Crystal  Space group  Theory  Result
YScPdCu  F-43m  r2SCAN  unscreened plasma energy of free electrons 5.56 eV; lowest plasmon 11.91 eV; plasmonic quality −ε1/ε2 at 633 nm 0.62; sunlight absorbed by an opaque piece 39 %; daylight through a 10 nm film 51 %; mean interband ε2 from 800 to 2500 nm 14
trigonal LaYRu2Ga2  No. 164  r2SCAN  unscreened plasma energy of free electrons 4.25 eV; least unscreened plasma energy over polarisations 3.40 eV; lowest plasmon 14.02 eV; plasmonic quality −ε1/ε2 at 633 nm 0.34; sunlight absorbed by an opaque piece 37 %; daylight through a 10 nm film 20 %
tetragonal Ba5Rh2Au  No. 140  r2SCAN  unscreened plasma energy of free electrons 2.08 eV; least unscreened plasma energy over polarisations 1.99 eV; lowest plasmon 7.79 eV; plasmonic quality −ε1/ε2 at 633 nm 0.07; sunlight absorbed by an opaque piece 47 %; daylight through a 10 nm film 30 %
CuSi  Immm  r2SCAN  unscreened plasma energy of free electrons 6.57 eV; least unscreened plasma energy over polarisations 6.30 eV; plasmonic quality −ε1/ε2 at 633 nm 0.30; sunlight absorbed by an opaque piece 34 %; daylight through a 10 nm film 23 %; width of hyperbolic range 0.00 eV
tetragonal YTaRh2  No. 123  r2SCAN  unscreened plasma energy of free electrons 4.12 eV; least unscreened plasma energy over polarisations 2.57 eV; lowest plasmon 11.90 eV; sunlight absorbed by an opaque piece 45 %; daylight through a 10 nm film 25 %; width of hyperbolic range 0.00 eV
tetragonal Ca2Mg  No. 139  r2SCAN  unscreened plasma energy of free electrons 4.95 eV; plasmonic quality −ε1/ε2 at 633 nm 2.1; sunlight absorbed by an opaque piece 26 %; daylight through a 10 nm film 59 %; width of hyperbolic range 0.00 eV
monoclinic Zr2Rh3Zn2  No. 12  r2SCAN  unscreened plasma energy of free electrons 3.81 eV; least unscreened plasma energy over polarisations 3.73 eV; lowest plasmon 13.19 eV; sunlight absorbed by an opaque piece 47 %; daylight through a 10 nm film 27 %; width of hyperbolic range 0.00 eV
tetragonal Ca2Zn3GaGe4  No. 115  r2SCAN  unscreened plasma energy of free electrons 5.00 eV; least unscreened plasma energy over polarisations 0.97 eV; lowest plasmon 14.01 eV; sunlight absorbed by an opaque piece 40 %; daylight through a 10 nm film 18 %; width of hyperbolic range 0.84 eV
monoclinic Y2RhZn2  No. 15  r2SCAN  unscreened plasma energy of free electrons 2.91 eV; least unscreened plasma energy over polarisations 2.23 eV; lowest plasmon 12.67 eV; plasmonic quality −ε1/ε2 at 633 nm 0.22; sunlight absorbed by an opaque piece 40 %; daylight through a 10 nm film 29 %
tetragonal YIrCuSi2  No. 119  r2SCAN  unscreened plasma energy of free electrons 4.61 eV; least unscreened plasma energy over polarisations 4.08 eV; lowest plasmon 17.19 eV; plasmonic quality −ε1/ε2 at 633 nm 0.29; sunlight absorbed by an opaque piece 41 %; daylight through a 10 nm film 38 %
tetragonal LiTa2Ru3  No. 123  r2SCAN  unscreened plasma energy of free electrons 4.81 eV; least unscreened plasma energy over polarisations 4.30 eV; lowest plasmon 12.26 eV; sunlight absorbed by an opaque piece 44 %; daylight through a 10 nm film 15 %; width of hyperbolic range 0.00 eV
Mn2ZrAl  Fm-3m  r2SCAN  unscreened plasma energy of free electrons 4.90 eV; lowest plasmon 15.56 eV; plasmonic quality −ε1/ε2 at 633 nm 0.51; sunlight absorbed by an opaque piece 40 %; daylight through a 10 nm film 39 %; mean interband ε2 from 800 to 2500 nm 39
orthorhombic La4PtAg3  No. 25  r2SCAN  unscreened plasma energy of free electrons 3.34 eV; least unscreened plasma energy over polarisations 2.98 eV; lowest plasmon 11.12 eV; plasmonic quality −ε1/ε2 at 633 nm 0.60; sunlight absorbed by an opaque piece 40 %; daylight through a 10 nm film 43 %
tetragonal Hf2ZrAuN  No. 123  r2SCAN  unscreened plasma energy of free electrons 3.96 eV; least unscreened plasma energy over polarisations 3.83 eV; lowest plasmon 3.88 eV; width of clear window above plasmon 0.00 eV; sunlight absorbed by an opaque piece 49 %; daylight through a 10 nm film 19 %
hexagonal Ba4Zn3Ge5  No. 187  r2SCAN  unscreened plasma energy of free electrons 2.98 eV; least unscreened plasma energy over polarisations 0.28 eV; lowest plasmon 10.86 eV; sunlight absorbed by an opaque piece 56 %; daylight through a 10 nm film 36 %; width of hyperbolic range 0.26 eV
tetragonal SrIr2GeAs  No. 107  r2SCAN  unscreened plasma energy of free electrons 3.64 eV; least unscreened plasma energy over polarisations 3.56 eV; lowest plasmon 15.68 eV; sunlight absorbed by an opaque piece 52 %; daylight through a 10 nm film 31 %; width of hyperbolic range 0.00 eV
MgPdGa6  C2/m  r2SCAN  unscreened plasma energy of free electrons 6.83 eV; least unscreened plasma energy over polarisations 6.23 eV; lowest plasmon 13.60 eV; plasmonic quality −ε1/ε2 at 633 nm 0.86; sunlight absorbed by an opaque piece 21 %; daylight through a 10 nm film 12 %
rhombohedral CaNiPd2Ga4  No. 166  r2SCAN  unscreened plasma energy of free electrons 5.55 eV; least unscreened plasma energy over polarisations 3.04 eV; lowest plasmon 13.95 eV; plasmonic quality −ε1/ε2 at 633 nm 0.27; sunlight absorbed by an opaque piece 38 %; daylight through a 10 nm film 34 %
orthorhombic Sr2LaGa4  No. 71  r2SCAN  unscreened plasma energy of free electrons 2.39 eV; least unscreened plasma energy over polarisations 1.24 eV; sunlight absorbed by an opaque piece 52 %; daylight through a 10 nm film 29 %; mean interband ε2 from 800 to 2500 nm 20
LaRh6P4  P-6m2  r2SCAN  unscreened plasma energy of free electrons 2.84 eV; least unscreened plasma energy over polarisations 2.64 eV; lowest plasmon 18.20 eV; sunlight absorbed by an opaque piece 49 %; daylight through a 10 nm film 20 %; width of hyperbolic range 0.00 eV
tetragonal IrCu2Zn5  No. 139  r2SCAN  unscreened plasma energy of free electrons 6.69 eV; least unscreened plasma energy over polarisations 5.12 eV; lowest plasmon 14.60 eV; plasmonic quality −ε1/ε2 at 633 nm 0.72; sunlight absorbed by an opaque piece 31 %; daylight through a 10 nm film 34 %
tetragonal Ca2Ni3AlGe4  No. 115  r2SCAN  unscreened plasma energy of free electrons 4.85 eV; least unscreened plasma energy over polarisations 3.79 eV; lowest plasmon 15.76 eV; plasmonic quality −ε1/ε2 at 633 nm 0.28; sunlight absorbed by an opaque piece 42 %; daylight through a 10 nm film 45 %
monoclinic BiIn2SnTe4  No. 10  r2SCAN+rVV10  unscreened plasma energy of free electrons 3.83 eV; lowest plasmon 14.16 eV; plasmonic quality −ε1/ε2 at 633 nm 0.29; sunlight absorbed by an opaque piece 36 %; daylight through a 10 nm film 15 %; width of hyperbolic range 0.00 eV
monoclinic YSc2HfP4  No. 10  r2SCAN  unscreened plasma energy of free electrons 4.25 eV; lowest plasmon 17.86 eV; sunlight absorbed by an opaque piece 59 %; daylight through a 10 nm film 36 %; width of hyperbolic range 0.00 eV; mean interband ε2 from 800 to 2500 nm 5.2